Simulation summary

* C26H14F4I2N6 [P-1, No. 2]: r2SCAN+rVV10 45 component of the elastic stiffness tensor in Voigt notation -2.7 GPa, 46 component of the elastic stiffness tensor in Voigt notation -0.9 GPa, 56 component of the elastic stiffness tensor in Voigt notation 3.6 GPa
* Ni2Ir2GeSi [P4mm, No. 99]: DFT-HSE06 atomic volume 12.6 Å^3/atom
* intermetallic Au2Cd3 [P-3m1, No. 164]: optB88-vdW density of states N(E) averaged over approximately E_F ± 0.2 eV 0.338 states/eV per atom, Hill shear modulus 20.28 GPa, Hill Young's modulus E_H 56.24 GPa, single-crystal elastic constant C11 106.4 GPa, single-crystal elastic constant C12 72.77 GPa, single-crystal elastic constant C13 60.47 GPa
* Cu3Au-type Cu3Pt: WC+SOC density of states N(E) averaged over approximately E_F ± 0.2 eV 0.496 states/eV per atom, average Fermi velocity 5.274 10⁵ m/s
* intermetallic TiNiZn3 [Pm-3m, No. 221]: DFT-r2SCAN B_0 135 GPa
* TlLi2SbBr6 [R-3, No. 148]: r2SCAN+SOC spin splitting ΔE_VB 0.00 meV, spin-splitting coefficient α_VB 0.00 eV Å, spin splitting of the conduction band 0.00 meV, linear spin-splitting coefficient of the conduction band 0.00 eV Å
* Zn3MgSe3Te [Amm2, No. 38]: r2SCAN+D3(BJ) electron effective mass m* 0.15 m₀
* PtCoO2 on Ge(110): r2SCAN with HSE06 band edges (remark: this method failed its lab check) n-SBH 0.37 eV, p-SBH 0.29 eV
* amorphous Ge–As–Se (36 at.% Ge, 26 at.% As and 38 at.% Se): r2SCAN+rVV10 (remark: a learned potential made the glass) volumetric mass density 4.697 g/cm^3, modulus of elasticity in tension 32.245 GPa, mean coordination number 2.990, average bond distance 2.450 Å, E_form -0.062 eV/atom
* lanthanum copper fluoride LaCuF6 [R-3m, No. 166]: DFT-r2SCAN shortest Cu–F distance 1.87 Å, shortest La–F distance 2.59 Å
* rubidium lithium barium fluoride RbLiBaF4 [Cmcm, No. 63]: DFT-r2SCAN zz component of the Rb electric-field-gradient tensor in its principal axis system 1.05 ×10²¹ V/m², asymmetry parameter of the electric field gradient at Rb 0.15, size of the Rb NMR quadrupolar coupling C_Q 3.38 MHz, highest zero-field quadrupole resonance frequency of the Rb nuclei 1.70 MHz, zz component of the Li electric-field-gradient tensor in its principal axis system 0.121 ×10²¹ V/m², asymmetry parameter of the electric field gradient at Li 0.23
* intermetallic SrAg2InSn [Imm2, No. 44]: DFT-r2SCAN 4d orbital population per Ag atom (occupied states) 9.8, band center ε_4d − E_F of occupied Ag states -4.92 eV, 5s orbital population per In atom (occupied states) 1.4, band center ε_5s − E_F of occupied In states -5.50 eV, 5p orbital population per In atom (occupied states) 2.5, band center ε_5p − E_F of occupied In states -2.66 eV
* ZrTa3Pt2Ge4 [P-1]: r2SCAN+D3(BJ)-ATM density of states N(E) averaged over approximately E_F ± 0.4 eV 0.346 states/eV per atom
* C18H24N6NiS4 [C2]: r2SCAN+rVV10 2p orbital population per N atom (occupied states) 3.5, occupied N 2p band center relative to the valence band maximum -5.80 eV, 1s orbital population per H atom (occupied states) 0.7, occupied H 1s band center relative to the valence band maximum -6.56 eV, 3d orbital population per Ni atom (occupied states) 8.6, occupied Ni 3d band center relative to the valence band maximum -1.33 eV
* YWN3 [P21/m], (001) surface, ending in N over W, from the bulk band edges: DFT-HSE06 surface IP 6.57 eV
* intermetallic ScCoGa5 [P4/mmm, No. 123]: PET-OMat-S (machine-learned potential) atomic volume 16.3 Å^3/atom
* uranium iron silicide UFe4Si4 [I4/m, No. 87]: SevenNet-0 (machine-learned potential) (remark: not the ground state) atomic volume 13.2 Å^3/atom
* Hf2VPt [P4/mmm]: DFT-r2SCAN computed E_gap with SO coupling 0.00 eV
* WBO3 [R-3c, No. 167]: DFT-r2SCAN maximum local magnetic moment 1.48 Bohr magnetons, magnetic polarization J 0.00 T, energy gain of the FM state over the most stable alternative spin configuration -49 meV per magnetic atom
* Ag2GeTe2S [Cmc21, No. 36], tellurium-site fluorine: DFT-HSE06 E(-1/+1) - E_VBM 0.41 eV, E_CBM - E(-1/+1) 0.28 eV
* potassium lithium aluminum hydride K2LiAlH6 [R-3m, No. 166]: DFT-r2SCAN maximum polar LO phonon wavenumber 1449 cm^-1
* Ti4CN2 [Cmcm, No. 63]: DFT-r2SCAN zz component of the C electric-field-gradient tensor in its principal axis system 1.89 ×10²¹ V/m², asymmetry parameter of the electric field gradient at C 0.66, zz component of the N electric-field-gradient tensor in its principal axis system -0.71 ×10²¹ V/m², asymmetry parameter of the electric field gradient at N 0.10, size of the N NMR quadrupolar coupling C_Q 0.353 MHz, highest zero-field quadrupole resonance frequency of the N nuclei 0.274 MHz
* LiTa3O8 [P21/c], Zr on Ta's site: the study of a defect (r2SCAN, against HSE06's band edges) dopant formation energy at mid-gap 0.46 eV
* KMnGeF5 [C2/c]: DFT-HSE06 computed bandgap energy 4.84 eV